First-principles data

HSE06 gives MgGeSiO₅ (space group C2/c, No. 15) a conventional cell volume of 339.8 Å³, a number of formula units Z of 4 and a volume per atom of 10.62 Å³.

SCAN gives AlTaO₄ (aluminum tantalate) (space group F4̄3m, No. 216) a conventional cell volume (Z = 4) of 562.5 Å³ and a volume per atom of 23.44 Å³.

r2SCAN+rVV10 gives AgCuHgGeSe₄ (space group I4̄, No. 82) a conventional cell volume of 390.4 Å³ and a number of atoms in the cell of 16.

r2SCAN predicts that CoPd3Zn4 (space group P4/mmm) has a conventional cell volume (8 atoms) of 106.5 Å³.

r2SCAN gives Ru5Sn2Si (space group I4/mmm) (remark: doubtful: it relaxed to a cell whose proportions differ from the given one's by over 8%) a conventional cell volume of 240.0 Å³ and a number of atoms in the cell of 16.

GFN1-xTB (tight binding) gives TiN (titanium nitride) (space group P6₃/mmc, No. 194) a conventional cell volume (8 atoms) of 78.56 Å³ and a volume per atom of 9.820 Å³.

r2SCAN gives YAsSe (space group P4/nmm, No. 129) a conventional cell volume of 133.7 Å³ and a number of formula units Z of 2.

PET-OMAD-S (machine-learned potential) gives SiGe (space group Pmma, No. 51) a conventional cell volume of 170.3 Å³ and a number of formula units Z of 4.

PBEsol predicts that ScVO₄ (scandium vanadate) (space group P2/c, No. 13) has a conventional cell volume of 120.5 Å³ and a number of formula units Z of 2.

PET-OMat-S (machine-learned potential) gives Sr3As2 (space group Immm) a conventional cell volume of 408.2 Å³ and a number of atoms in the cell of 10.

MACE-MPA-0 (machine-learned potential) predicts that NbOTe (space group Cmmm) has a conventional cell volume of 227.0 Å³ and a number of formula units Z of 4.

r2SCAN predicts that Gd₂HgS₄ (space group Fd3̄m, No. 227) has a conventional cell volume of 1468 Å³ and a number of atoms in the cell of 56.

PBE+U predicts that Ag5CrF8 (space group R-3m) has a conventional cell volume (hexagonal axes) of 725.3 Å³ and a number of formula units Z of 3.

r2SCAN+D4 predicts that 1T-silicon ditelluride (space group P3̄m1, No. 164) has a conventional cell volume (Z = 1) of 84.30 Å³ and a volume per atom of 28.10 Å³.

r2SCAN gives Co2Pd3Ni3 (space group Pmmm) a conventional cell volume of 100.2 Å³ and a number of formula units Z of 1.

HSE06 gives FeCo₂PdB₄ (space group P1̄, No. 2) a conventional cell volume of 130.1 Å³ and a number of atoms in the cell of 16.

vdW-DF2 predicts that LiLa₂TaS₄O₂ (space group P1, No. 1) has a conventional cell volume (Z = 1) of 215.1 Å³ and a volume per atom of 21.51 Å³.

PET-MAD-S 1.6 (machine-learned potential) gives Fr₂ThI₆ (space group P3̄m1, No. 164) a conventional cell volume (Z = 1) of 464.0 Å³.

r2SCAN predicts that YCu2Si (space group P21/m) has a conventional cell volume of 268.8 Å³, a number of formula units Z of 4 and a volume per atom of 16.80 Å³.

HSE06 gives NbCu₂Co (space group P4/mmm, No. 123) a conventional cell volume (Z = 1) of 51.65 Å³ and a volume per atom of 12.91 Å³.

SevenNet-l3i5 (machine-learned potential) predicts that LiAgGa2 (space group Fm-3m) has a conventional cell volume (16 atoms) of 274.5 Å³.

r2SCAN gives Cs₃PaO₄ (space group Pmmm, No. 47) a conventional cell volume of 191.8 Å³ and a number of formula units Z of 1.

PBE gives BaRuPF (space group P4/nmm, No. 129) a conventional cell volume (Z = 2) of 158.5 Å³.

PBEsol gives NaBrF₂ (space group P6₃/mmc, No. 194) a conventional cell volume (Z = 2) of 146.3 Å³ and a volume per atom of 18.29 Å³.